| Compound | Space group | Functional | Result |
|---|---|---|---|
| BaAuZn2Sn | I4mm | r2SCAN | elastic constant C11 108 GPa; elastic constant C12 21.4 GPa; elastic constant C13 47.7 GPa; elastic constant C33 82.9 GPa; elastic constant C44 27.5 GPa; elastic constant C66 18.8 GPa |
| triclinic C₁₃H₇Cl₃O₂ | P1̄ | r2SCAN+rVV10 | elastic constant C24 -2.9 GPa; elastic constant C25 -0.4 GPa; elastic constant C26 1.0 GPa; elastic constant C34 4.0 GPa; elastic constant C35 -2.6 GPa; elastic constant C36 -2.2 GPa |
| CsGaS2-mC16 | C2/c | r2SCAN+rVV10 | elastic constant C46 -2.7 GPa |
| orthorhombic Ca₅Ir | Pnma | r2SCAN | elastic constant C44 11.4 GPa; elastic constant C55 21.9 GPa; elastic constant C66 19.5 GPa |
| tetragonal Y₅Pd₄In | P4/mmm | r2SCAN | elastic constant C11 134 GPa; elastic constant C12 63.9 GPa; elastic constant C13 67.3 GPa; elastic constant C33 125 GPa; elastic constant C44 32.9 GPa; elastic constant C66 31.6 GPa |
| monoclinic Zr₃Ir₇Si₄ | C2/m | r2SCAN | elastic constant C11 426 GPa; elastic constant C12 165 GPa; elastic constant C13 175 GPa; elastic constant C22 390 GPa; elastic constant C23 188 GPa; elastic constant C33 374 GPa |
| triclinic C₆H₁₈B₁₀O₂ | P1̄ | r2SCAN+rVV10 | elastic constant C11 18.4 GPa; elastic constant C12 8.2 GPa; elastic constant C13 5.7 GPa; elastic constant C22 23.2 GPa; elastic constant C23 6.1 GPa; elastic constant C33 21.6 GPa |
| LaNiCu2Zn | Imm2 | r2SCAN | elastic constant C11 125 GPa; elastic constant C12 60.8 GPa; elastic constant C13 90.0 GPa; elastic constant C22 127 GPa; elastic constant C23 87.9 GPa; elastic constant C33 130 GPa |
| monoclinic Y₆N₅F | C2/m | r2SCAN | elastic constant C46 7.9 GPa |
| monoclinic C₈H₈BrNO₂ | P2₁ | r2SCAN+rVV10 | elastic constant C46 -0.8 GPa |
| cubic Zr₂MoRh | Fm3̄m | r2SCAN | elastic constant C11 316 GPa; elastic constant C12 93.7 GPa; elastic constant C44 53.1 GPa |
| VO(HPO4)·2H2O | P21/c | r2SCAN+U+rVV10 | elastic constant C11 54.4 GPa; elastic constant C12 18.6 GPa; elastic constant C13 22.6 GPa; elastic constant C22 96.5 GPa; elastic constant C23 31.4 GPa; elastic constant C33 89.2 GPa |
| B2 TmCd | - | r2SCAN | elastic constant C11 88.7 GPa; elastic constant C12 55.6 GPa; elastic constant C44 51.6 GPa |
| triclinic CrSi₄P₄ | P1 | r2SCAN | elastic constant C11 175 GPa; elastic constant C12 52.9 GPa; elastic constant C13 70.7 GPa; elastic constant C22 216 GPa; elastic constant C23 38.6 GPa; elastic constant C33 188 GPa |
| orthorhombic Ti₃CO₂ | Fddd | r2SCAN | elastic constant C44 125 GPa; elastic constant C55 150 GPa; elastic constant C66 121 GPa |
| Li2Ga2GeS6 | Fdd2 | r2SCAN | elastic constant C11 74.1 GPa; elastic constant C12 20.0 GPa; elastic constant C13 24.0 GPa; elastic constant C22 63.2 GPa; elastic constant C23 16.9 GPa; elastic constant C33 48.4 GPa |
| monoclinic AsS₂ | C2 | r2SCAN+rVV10 | elastic constant C46 -4.1 GPa |
| BaCuInS3 | Cmcm | r2SCAN | elastic constant C11 125 GPa; elastic constant C12 39.0 GPa; elastic constant C13 31.7 GPa; elastic constant C22 83.0 GPa; elastic constant C23 39.1 GPa; elastic constant C33 98.0 GPa |
| cubic Na₆HgCl₈ | Fm3̄m | r2SCAN | elastic constant C11 45.7 GPa; elastic constant C12 11.3 GPa; elastic constant C44 11.3 GPa |
| BaCuScTe2S | Cmcm | r2SCAN+rVV10 | elastic constant C11 100 GPa; elastic constant C12 33.5 GPa; elastic constant C13 26.7 GPa; elastic constant C22 79.4 GPa; elastic constant C23 37.6 GPa; elastic constant C33 112 GPa |
| tetragonal LaMgPtGe₂ | I4̄m2 | r2SCAN | elastic constant C11 168 GPa; elastic constant C12 60.1 GPa; elastic constant C13 68.9 GPa; elastic constant C33 169 GPa; elastic constant C44 66.6 GPa; elastic constant C66 52.2 GPa |
| monoclinic Sc₅Rh | C2/m | r2SCAN | elastic constant C11 127 GPa; elastic constant C12 43.4 GPa; elastic constant C13 36.8 GPa; elastic constant C22 133 GPa; elastic constant C23 46.3 GPa; elastic constant C33 105 GPa |
| cubic Li₄Al₃Ge₃O₁₂Cl | P4̄3n | r2SCAN | elastic constant C11 80.9 GPa; elastic constant C12 42.1 GPa; elastic constant C44 40.4 GPa |
| monoclinic CsCN₅ | P2₁/c | r2SCAN | elastic constant C11 29.6 GPa; elastic constant C12 18.2 GPa; elastic constant C13 15.8 GPa; elastic constant C22 23.6 GPa; elastic constant C23 16.6 GPa; elastic constant C33 32.8 GPa |
| monoclinic Y₄Ga₂O | P2₁/m | r2SCAN | elastic constant C44 43.7 GPa; elastic constant C55 41.4 GPa; elastic constant C66 24.5 GPa; elastic constant C15 -28.8 GPa; elastic constant C25 -0.8 GPa; elastic constant C35 23.3 GPa |
| orthorhombic VCrB₃ | Cmcm | r2SCAN | elastic constant C11 431 GPa; elastic constant C12 123 GPa; elastic constant C13 111 GPa; elastic constant C22 628 GPa; elastic constant C23 106 GPa; elastic constant C33 631 GPa |
| monoclinic Rb₃MnO₃ | P2₁/c | r2SCAN+U | elastic constant C11 56.1 GPa; elastic constant C12 26.9 GPa; elastic constant C13 34.2 GPa; elastic constant C22 59.5 GPa; elastic constant C23 22.4 GPa; elastic constant C33 63.3 GPa |
| hexagonal Hg₃AsSe₄Br | P6₃mc | r2SCAN+rVV10 | elastic constant C11 72.7 GPa; elastic constant C12 31.5 GPa; elastic constant C13 20.4 GPa; elastic constant C33 28.0 GPa; elastic constant C44 12.3 GPa |
| monoclinic Cu₂AuGe₄ | C2/m | r2SCAN | elastic constant C44 24.8 GPa; elastic constant C55 24.5 GPa; elastic constant C66 19.9 GPa; elastic constant C15 0.3 GPa; elastic constant C25 -1.7 GPa; elastic constant C35 -0.7 GPa |
| triclinic C₁₄H₂₀Cl₂N₄O₄ | P1̄ | r2SCAN+rVV10 | elastic constant C44 9.2 GPa; elastic constant C55 2.8 GPa; elastic constant C66 11.3 GPa; elastic constant C14 3.0 GPa; elastic constant C15 -2.1 GPa; elastic constant C16 -7.9 GPa |
| half-Heusler MgPtSn | - | r2SCAN | elastic constant C11 149 GPa; elastic constant C12 79.9 GPa; elastic constant C44 37.8 GPa |
| monoclinic La₂WMoC₃ | Cm | r2SCAN | elastic constant C11 245 GPa; elastic constant C12 111 GPa; elastic constant C13 105 GPa; elastic constant C22 192 GPa; elastic constant C23 70.6 GPa; elastic constant C33 266 GPa |